Ca6La2NiMn3Ge4O24 in R-3, #148, transition: Curie / r²SCAN fit to orders / T_C^MFA (total-energy mapping): 217 K / Weiss constant from a fit to ordered spin states: 170 K / spin-wave bandwidth (total-energy mapping method): 160 meV / D_sw (energy-mapping method): 33 meV Å²